Simulation summary

Formula  Symmetry  Theory  Remark  Result
MgHgI₄  P4̄m2, No. 115  SevenNet-l3i5+D3(BJ) (machine-learned potential)  -  volume of the unit cell 238.2 Å³; number of formula units Z 1
MgZn₃Se₄  P4̄3m, No. 215  r²SCAN  -  volume of the unit cell 188.6 Å³; number of formula units Z 1
ordered Cs₀.₅Rb₁.₅Te  P2₁/m, No. 11  r²SCAN  -  volume of the unit cell (12 atoms) 577.3 Å³
Sr₂Ag₄InGa₃  P4̄m2, No. 115  r²SCAN  -  volume of the unit cell 226.6 Å³; number of formula units Z 1
Sc₃GeN₃  P2₁/m, No. 11  r²SCAN  -  volume of the unit cell (Z = 2) 184.5 Å³; volume per atom 13.18 Å³
MgRh₄In₃  I4/mmm, No. 139  r²SCAN  -  volume of the unit cell 256.2 Å³; number of atoms in the cell 16
Sm₅CuPb₃  P6₃/mcm, No. 193  r²SCAN  -  volume of the unit cell 517.1 Å³; number of atoms in the cell 18; volume per atom 28.73 Å³
Hf3SnO8  P-43m  HSE06  -  volume of the unit cell (12 atoms) 132.3 Å³
rock-salt lead(II) selenide  Fm3̄m, No. 225  PBEsol  -  volume of the unit cell (8 atoms) 226.7 Å³; volume per atom 28.34 Å³
tantalum phosphide (TaP)  P6̄m2, No. 187  PET-OMat-S (machine-learned potential)  -  volume of the unit cell (Z = 1) 31.88 Å³
Ca₅OSe₄  I4̄m2, No. 119  r²SCAN+D3(BJ)  -  volume of the unit cell 583.9 Å³; number of atoms in the cell 20; volume per atom 29.20 Å³
CaAuMgSi2  I-4m2  PET-MAD-S 1.6 (machine-learned potential)  -  volume of the unit cell 194.2 Å³; number of formula units Z 2; volume per atom 19.42 Å³
ordered TiCoSb₀.₂₅As₀.₇₅  P4̄3m, No. 215  PBE  -  volume of the unit cell 183.5 Å³; number of atoms in the cell 12; volume per atom 15.29 Å³
Ag₂NiSi  P6₃/mmc, No. 194  MACE-MPA-0 (machine-learned potential)  -  volume of the unit cell 126.6 Å³; number of formula units Z 2; volume per atom 15.82 Å³
TaTiO₄  P4̄2₁m, No. 113  PBEsol  -  volume of the unit cell (12 atoms) 133.8 Å³; volume per atom 11.15 Å³
Ag₅Cu₄  Fmmm, No. 69  MEAM (force field)  -  volume of the unit cell 524.9 Å³; number of formula units Z 4
ordered GeS₀.₅Te₀.₁₂₅Se₀.₃₇₅  Cm, No. 8  rev-vdW-DF2  -  volume of the unit cell (32 atoms) 733.8 Å³
UFe4C4  I4/m  r²SCAN  doubtful  volume of the unit cell 185.1 Å³; number of atoms in the cell 18
cubic germanium monotelluride  -  PBEsol  -  volume of the unit cell (Z = 4) 206.2 Å³; volume per atom 25.78 Å³
CsCl-type titanium aluminide  -  WC  -  volume of the unit cell 31.62 Å³; number of formula units Z 1; volume per atom 15.81 Å³
WGeO₄  P2₁3, No. 198  PBE  -  volume of the unit cell (24 atoms) 447.8 Å³
ordered In₀.₅Ga₀.₅P₀.₇₅As₀.₂₅  Cmm2, No. 35  GFN1-xTB (tight binding)  -  volume of the unit cell 387.3 Å³; number of atoms in the cell 16
alphaII-vanadium oxyphosphate  -  r²SCAN  -  volume of the unit cell 159.5 Å³; number of formula units Z 2; volume per atom 11.39 Å³
MgGa₂SnN₄  Pmn2₁, No. 31  r²SCAN  -  volume of the unit cell 201.1 Å³; number of atoms in the cell 16
TaPbSe₂  P6̄m2, No. 187  PBE  -  volume of the unit cell 99.84 Å³; number of atoms in the cell 4; volume per atom 24.96 Å³
La₂GeSb₄  P4̄m2, No. 115  r²SCAN+rVV10  -  volume of the unit cell 211.0 Å³; number of formula units Z 1
EuTiO₃Cl  C2/m, No. 12  r²SCAN  -  volume of the unit cell 369.5 Å³; number of formula units Z 4
Sr₂AlBiO₆  P4/mmm, No. 123  MACE-MPA-0 (machine-learned potential)  -  volume of the unit cell (Z = 1) 134.8 Å³
CdHf2O5  Cc  r²SCAN  -  volume of the unit cell (Z = 4) 419.8 Å³; volume per atom 13.12 Å³
NiVSe  Pnma, No. 62  PBE  -  volume of the unit cell (12 atoms) 165.2 Å³
nickel monosilicide (NiSi)  P6₃/mmc, No. 194  PBEsol  -  volume of the unit cell (Z = 2) 59.80 Å³
CsAgCl₂  P3̄m1, No. 164  PET-OMat-S (machine-learned potential)  -  volume of the unit cell (4 atoms) 123.1 Å³; volume per atom 30.79 Å³